rhombohedral ScKSSe in R3m by r²SCAN => lowest zone-centre optic mode frequency (negative when imaginary) 112.9 cm⁻¹
orthorhombic Ga2InAgLa in Imm2 by GGA-PBEsol => lowest zone-centre optic mode frequency (negative when imaginary) 60.30 cm⁻¹, electron-phonon coupling constant λ 0.286, mean free path of electrons at 300 K 11.39 nm
rhombohedral MnCaF6 in R-3 by HISS => lowest zone-centre optic mode frequency (negative when imaginary) 53.80 cm⁻¹
trigonal InSbTeO6 in P312 by MACE-MPA-0 (machine-learned potential) => lowest zone-centre optic mode frequency (negative when imaginary) 60.48 cm⁻¹
Cs2PdO2 in Immm by SevenNet-l3i5+D3(BJ) (machine-learned potential) => lowest zone-centre optic mode frequency (negative when imaginary) 55.96 cm⁻¹
orthorhombic Zr2CaSrO6 in Imm2, on the lattice of SrCaTi2O6 by GGA-PBEsol => lowest zone-centre optic mode frequency (negative when imaginary) -109.4 cm⁻¹
TaIrRhZn in I-4m2, +1.5% uniaxial strain along [001] by GGA-PBEsol => lowest zone-centre optic mode frequency (negative when imaginary) 130.8 cm⁻¹
delafossite silver aluminium oxide in R-3m, +1.5% shear strain between [0001] and [11-20] by SG4 => lowest zone-centre optic mode frequency (negative when imaginary) 95.89 cm⁻¹, ε∞ (isotropic average) 5.991, isotropically averaged refractive index n(λ → ∞) 2.448
tetragonal RuIrW2 in P4/mmm by BEEF-vdW => lowest zone-centre optic mode frequency (negative when imaginary) 105.7 cm⁻¹
hexagonal Ir3Co2Ti3 in P-62m by PET-OMat-S (machine-learned potential) => lowest zone-centre optic mode frequency (negative when imaginary) 47.19 cm⁻¹
hexagonal MoZrHfN3 in P-6m2 by PET-MAD-S 1.6 (machine-learned potential) => lowest zone-centre optic mode frequency (negative when imaginary) 71.52 cm⁻¹
NaMgAsO4 in I-4 by GGA-PBEsol => lowest zone-centre optic mode frequency (negative when imaginary) 143.3 cm⁻¹, ε∞ (isotropic average) 2.482, isotropic average of the lattice thermal conductivity tensor at 300 K 3.748 W/(m K), in-plane (⊥ c) lattice thermal conductivity at 300 K 4.122 W/(m K), c-axis κ_lat at 300 K 3.000 W/(m K), lattice thermal conductivity (κxx + κyy + κzz)/3 at 300 K with one isotope per element 3.752 W/(m K)
Ti2TaCN2 in Imm2 by GGA-PBEsol => lowest zone-centre optic mode frequency (negative when imaginary) 168.1 cm⁻¹, electron-phonon coupling constant λ 0.590, mean free path of electrons at 300 K 5.085 nm
orthorhombic Ga4Ca2Sr in Immm by GGA-PBEsol => lowest zone-centre optic mode frequency (negative when imaginary) 65.37 cm⁻¹
tetragonal HgLuYO2 in I4mm, on the lattice of YLuAgO2 by GGA-PBEsol => lowest zone-centre optic mode frequency (negative when imaginary) 69.07 cm⁻¹
L21 SnRu2Zr, +1% biaxial strain in the (001) plane, other dimensions held by GGA-PBEsol => lowest zone-centre optic mode frequency (negative when imaginary) 179.2 cm⁻¹